First-principles data

formula	symmetry	theory	net spin magnetisation including spin-orbit coupling [μB per formula unit]
cubic W$_6$Fe$_6$C	Fd$\bar{3}$m	r²SCAN	13.99
Zr6PtZn5	Immm	r²SCAN	0.67
monoclinic La$_3$CTe	P2$_1$/m	r2SCAN+rVV10	0.83
tetragonal Hf$_4$Ni$_{15}$Ga	P4/mmm	r²SCAN	0.28
monoclinic Na$_5$TeO$_6$	C2/m	r²SCAN	1.00
monoclinic Ba$_8$IrIn$_2$	C2/m	r²SCAN	1.91
Ta6PtSn	Pm-3	r²SCAN	0.00
monoclinic Ag$_7$PbF$_{12}$	Cm	r²SCAN	2.95
monoclinic Tl$_3$Mo$_{10}$O$_{30}$	C2/m	r2SCAN+U	1.00
monoclinic Ba$_3$SrPt	C2/m	r2SCAN+rVV10	0.41
monoclinic NaSn$_5$Br$_{12}$	C2/m	r2SCAN+rVV10	0.97
monoclinic Y$_2$Mn$_3$Sb$_3$O$_{14}$	C2/m	r2SCAN+U	4.00
triclinic Cs$_4$Pu$_3$O$_{10}$	P$\bar{1}$	r2SCAN+U	7.64
Cr3Ir5	Cmmm	r²SCAN	0.75
monoclinic Ac$_3$NbO$_6$Cl$_3$	P2$_1$/m	r²SCAN	0.99
triclinic Ti$_3$Nb$_3$Au	P$\bar{1}$	r²SCAN	0.67